Simulation summary

tetragonal NaTlGa2Te4 (I422, no. 97) / r2SCAN meta-GGA / conventional cell volume (Z = 2): 483.9 Å³
tetragonal La4Cu (I4/m, no. 87) / r2SCAN meta-GGA / conventional cell volume: 327.0 Å³ / number of atoms in the cell: 10